Calculated properties

Task: estimate the r²SCAN+D3(BJ) result for Mo2Re2S5Se3 (#6).
Answer: unit-cell volume (12 atoms) 224.0 Å³

Task: estimate the SevenNet-l3i5 (machine-learned potential) result for Li2WO4 (Fd-3m).
Answer: cell volume (56 atoms) 635.8 Å³

Q: What does r²SCAN+rVV10 give for olivine-type Mg2SiS4 (Pnma)?
A: The volume of the unit cell is 554.1 Å³ and the number of formula units Z is 4.

Task: estimate the PET-MAD-S 1.6 (machine-learned potential) result for TaPbSe2 (#187).
Answer: cell volume (4 atoms) 99.22 Å³